Computed values

monoclinic BeLiMgScSe$_5$Zn (No. 6) was studied in DFT (r2SCAN), where its unit cell volume equals 411.0 Å³ and its number of formula units Z equals 2.
Within DFT-PBEsol, tetragonal intermetallic Zr$_5$In$_2$Pb (No. 139) is found to have a unit cell volume of 347.1 Å³ and a number of atoms in the cell of 16.
tetragonal magnesium cadmium sulfide MgCdS$_2$ (No. 123) was studied in DFT-PBEsol, where its unit cell volume (4 atoms) equals 74.66 Å³.
Within r²SCAN+rVV10, monoclinic B$_2$C$_4$Mg$_3$N$_4$ (No. 12) is found to have a cell volume of 302.1 Å³, a number of formula units Z of 2 and a volume per atom of 11.62 Å³.
Within PET-OMat-S+D3(BJ) (machine-learned potential), ZrSSe (P3m1) is found to have a conventional cell volume of 69.47 Å³ and a number of atoms in the cell of 3.
Within r²SCAN+rVV10, cubic Ga$_2$O$_7$Si$_2$ (No. 227) is found to have a cell volume V (88 atoms) of 751.8 Å³.
monoclinic intermetallic NbCoRu (No. 12) was studied in DFT (r2SCAN), where its unit cell volume (Z = 4) equals 168.4 Å³.
Within DFT (r2SCAN), Li6TiSi (P4/nmm) is found to have a cell volume V (Z = 2) of 294.9 Å³ and a volume per atom of 18.43 Å³.
orthorhombic bismuth cobalt oxide BiCoO$_3$ (No. 62) was studied in CHGNet 0.3.0 (machine-learned potential) (remark: doubtful: it relaxed to a cell whose proportions differ from the given one's by over 8%), where its unit cell volume (20 atoms) equals 241.1 Å³.
orthorhombic intermetallic PtPd$_5$ (No. 65) was studied in mBEEF, where its cell volume V equals 175.9 Å³ and its number of formula units Z equals 2.
Cu2SiSe3 (Cmc21) was studied in PET-OMAD-S (machine-learned potential), where its conventional cell volume (24 atoms) equals 486.4 Å³.
Within DFT-PBEsol, hexagonal intermetallic LaAgCuAl$_3$ (No. 187) is found to have a volume of the unit cell of 110.2 Å³ and a number of formula units Z of 1.
monoclinic magnesium copper indium telluride MgCuInTe$_3$ (No. 8) was studied in DFT (r2SCAN), where its cell volume (12 atoms) equals 377.7 Å³.
Within MACE-MPA-0 (machine-learned potential), hexagonal Hf$_3$N$_3$P$_5$Sn$_3$ (No. 174) is found to have a cell volume (14 atoms) of 338.2 Å³ and a volume per atom of 24.16 Å³.
trigonal tin silicide SnSi$_2$ (No. 156) was studied in GFN1-xTB (tight binding), where its volume of the unit cell (Z = 4) equals 303.1 Å³.
Ti2Au2Al3Ga (Fmmm) was studied in DFT-PBEsol, where its unit cell volume (32 atoms) equals 500.1 Å³.